DFT results

crystal  symmetry  system  observed  functional  remark  result
Tl₂KF₃  Immm, No. 71  -  -  r²SCAN shifted to the HSE06 gap  -  refractive index at 589 nm for light polarized along a 1.96; index of refraction along b at a wavelength of 589 nm 1.95; refractive index nc at 589 nm 1.91
NbTmO₄  C2/c, No. 15  electron transport  -  HSE06  -  (S²σ/τ)_max at room temperature 18 ×10¹⁰ W/(m K² s); (S²σ/τ)_max at T = 600 K 38 ×10¹⁰ W/(m K² s); (S²σ/τ)_max at T = 900 K 44 ×10¹⁰ W/(m K² s)
Al₃Mn  Pmmn, No. 59  -  -  r2SCAN  -  EFG tensor eigenvalue Vzz for Mn 1.13 ×10²¹ V/m²; manganese electric field gradient (EFG) asymmetry parameter 0.24; magnitude of the Mn quadrupole coupling constant 9.00 MHz; highest-frequency Mn NQR line 2.67 MHz
alpha-P3N5  C2/c  C on N's site, site 8f at 0.14 0.36 0.9, in equilibrium with the phases into which the crystal would decompose  -  r²SCAN with HSE06 band edges  -  defect formation energy at the valence band maximum (q = +1) 1.82 eV; defect formation energy at the valence band maximum (q = 0) 2.01 eV; defect formation energy at the valence band maximum (q = -1) 3.63 eV
Mo₂V₃HfGe₄  Amm2, No. 38  -  -  PET-OMat-S (machine-learned potential)  -  wavenumber of the lowest-lying optical phonon at the Brillouin zone centre (negative if imaginary) 84.41 1/cm
ruthenium(0001)–barium oxide (001) (rock salt type) interface  -  -  -  r²SCAN+rVV10  this method failed a lab check: a work of adhesion's change between two substrates  interfacial cleavage energy 0.950 J/m²; adhesion work (no more than twice the surface energy of the metal) 0.949 J/m²; wetting angle 135 °
Ga₄RuCo₃  Pmmm, No. 47  -  -  r2SCAN  metallic, and in good metals electrons carry most of the heat  B/G 1.79; speed of sound (longitudinal) 5.75 km s⁻¹; transverse sound velocity 3.26 km s⁻¹; vm 3.62 km s⁻¹; ΘD 468 K; minimum lattice thermal conductivity κ_min 1.3 W/(m·K)
C₁₅H₁₄F₂N₂O  P2₁2₁2, No. 18  -  -  r²SCAN+SOC  -  valence-band spin-splitting energy 0.00 meV; conduction-band spin splitting Δc 0.00 meV
MoZrTi₂C₄  R3m, No. 160  (112̄0) surface plane, 7.8 Å film  -  r²SCAN+D3(BJ)  -  γ_surf 3.64 J/m²
CuAl₀.₇₅Fe₀.₂₅S₂  I4̄2d, No. 122  disordered solid solution  -  r2SCAN  -  mass per unit volume 3.66 g/cc; excess volume relative to Vegard's law 0.4 %
NaCl-type GaN  -  -  GaN (P63mc): formation enthalpy = -37.7 kcal/mol (N2 equilibrium pressure)  r²SCANh  -  heat of formation -0.20 eV/atom
SrBa₂Na₄As₄  Immm, No. 71  -  -  r²SCAN+rVV10  -  magnitude of the Ba quadrupole coupling constant 18.8 MHz; highest-frequency Ba NQR line 10.7 MHz; EFG tensor eigenvalue Vzz for Sr -8.22 ×10²¹ V/m²; strontium electric field gradient (EFG) asymmetry parameter 0.60; magnitude of the Sr quadrupole coupling constant 60.6 MHz; highest-frequency Sr NQR line 9.81 MHz
Cd₄SSe₂Te  R3m, No. 160  -  -  PET-MAD-S 1.6 (machine-learned potential)  -  wavenumber of the lowest-lying optical phonon at the Brillouin zone centre (negative if imaginary) 28.47 1/cm
LaSiBO₅  P3₁, No. 144  p-type transport  -  r²SCAN+SOC  -  thermopower at 600 K for a doping level of 1e+18 cm⁻³ 743 uV/K; thermopower at 600 K for a doping level of 1e+19 cm⁻³ 544 uV/K; thermopower at 600 K for a doping level of 1e+20 cm⁻³ 345 uV/K; thermopower at 600 K for a doping level of 1e+21 cm⁻³ 135 uV/K
Zr₂N  I4₁/amd, No. 141  -  -  r2SCAN  -  real part ε1 of the complex permittivity for 633 nm light -1.7; dielectric loss factor ε″ at 633 nm wavelength 18
Mo₂CuBa₂F₁₄  C2/c, No. 15  -  -  r²SCAN+U  -  heat of formation -3.08 eV/atom
C26H28CoN4O12  P-1  -  -  r²SCAN+rVV10  -  me* (30° from [11̄0]) 10 m₀; me* (20° from [111]) 25 m₀
InAg₂YS₄  Imma, No. 74  -  -  r2SCAN  -  energy above the hull (EAH) 61 meV per atom; E_coh 4.02 eV/atom; mass per unit volume 5.46 g/cc
CoCu₂NaF₆  P1, No. 1  -  -  r²SCAN+U  -  copper 3d density of states at the Fermi energy per eV per copper atom 1.10; cobalt 3d density of states at the Fermi energy per eV per cobalt atom 0.016; fluorine 2p density of states at the Fermi energy per eV per fluorine atom 0.064
Sn₂Hf  Fddd, No. 70  -  -  r2SCAN  -  unscreened free-electron (Drude) plasma energy 5.15 eV; minimum unscreened ħω_p over polarizations 4.99 eV; lowest plasmon frequency 14.98 eV; fraction of incident sunlight absorbed by an opaque specimen 42 %; visible light transmittance of a 10 nm film 19 %; bandwidth of hyperbolic dispersion 0.00 eV
Cu₅Pd₆Ge  Immm, No. 71  -  -  r2SCAN  -  Bader volume averaged over Pd sites 15.6 Å3; Bader volume averaged over Cu sites 11.0 Å3; Bader volume averaged over Ge sites 12.2 Å3
Rh₃Ca₂Si₅  Ibam, No. 72  (011) surface plane  -  r2SCAN  -  E_vac − EF 3.94 eV
YbPuSi2O7  C2  -  -  r²SCAN+U  -  EFG tensor eigenvalue Vzz for Si 2.20 ×10²¹ V/m²; silicon electric field gradient (EFG) asymmetry parameter 0.21
GaAl5As6  Pmm2  +1.2% biaxial strain in the (001) plane  -  PBEsol  -  distance from Al to its farthest first-shell neighbor 2.471 angstrom; (001) out-of-plane strain -1.218 %